beryllium copper sulfide BeCu2S2 (I4/mmm, No. 139) by GGA-PBEsol → lowest optical phonon at the zone centre (negative if imaginary) -332.0 cm⁻¹
intermetallic LiHf2Re (Fm-3m, No. 225) by r²SCAN → density 13.04 g/cm³, energy above competing phases 8 meV/atom, cohesive energy 5.65 eV/atom, states at Fermi level 0.71 per eV per atom
CsCl-type AuMg by GGA-PBEsol → density of states within about 0.2 eV of the Fermi level 0.275 states/eV per atom, mean Fermi velocity 13.05 10⁵ m/s, Drude plasma energy (mean over directions) 8.826 eV, resistivity times mean free path, ρλ (mean over directions) 8.746 10⁻¹⁶ Ω m²
strontium rhodium silicide SrRh3Si2 (Imma, No. 74) by r²SCAN → energy of formation -0.95 eV per atom